r²SCAN + SOC predicts that C9H4Cl3IO [P-1, triclinic] has a spin splitting ΔEVB of 0.00 meV, a k-linear spin-splitting coefficient of the valence band of 0.00 eV Å, a conduction-band spin splitting of 0.00 meV and a conduction-band spin-splitting coefficient α of 0.00 eV Å.